With GGA-PBEsol, we obtain for SrP2PtO6 (space group R-3m) a conventional cell volume (hexagonal axes) of 378.6 Å³ and a number of formula units Z of 3.
Calculations on PdAg2Sn4 (space group C2/m) with PET-OMat-S (machine-learned potential) yield a unit-cell volume of 325.2 Å³, a number of atoms in the cell of 14 and a volume per atom of 23.23 Å³.
With GGA-PBE, we obtain for TiNb2InB4 (space group P-6m2) a cell volume of 93.68 Å³ and a number of atoms in the cell of 8.
With r2SCAN+rVV10, we obtain for trigonal VZrAt$_6$ (space group P$\bar{3}$1m) a conventional cell volume of 320.6 Å³ and a number of atoms in the cell of 8.
With PET-OMat-S (machine-learned potential), we obtain for trigonal Sn$_2$SbI (space group P3m1) a unit cell volume (Z = 1) of 169.7 Å³ and a volume per atom of 42.43 Å³.
Calculations on Cs2TlIrCl6 (space group Fm-3m) with vdW-DF3-opt2 yield a unit cell volume (40 atoms) of 1196 Å³.
Calculations on tetragonal Pt$_4$La (space group I4/mmm) with MS-B86bl yield a unit cell volume of 187.4 Å³ and a number of formula units Z of 2.
Calculations on rhombohedral Ga$_4$BP$_5$ (space group R3m) with r2SCAN+D3(BJ)-ATM yield a cell volume V (hexagonal axes) of 551.0 Å³ and a number of atoms in the cell of 30.
Calculations on alpha-quartz SiO2 (space group P3221) with r²SCAN yield a unit cell volume (Z = 3) of 113.7 Å³.
Calculations on tetragonal V$_2$Pb$_3$O$_7$ (space group I4/mmm) with GGA-PBEsol yield a cell volume V (Z = 2) of 299.6 Å³.
With r²SCAN, we obtain for Sr9Ho2Bi2Se9 (space group C2/m) a unit cell volume (Z = 2) of 1362 Å³.
With PET-MAD-S 1.6 (machine-learned potential), we obtain for hexagonal Al$_3$Hg (space group P$\bar{6}$m2) a conventional cell volume (4 atoms) of 71.22 Å³ and a volume per atom of 17.81 Å³.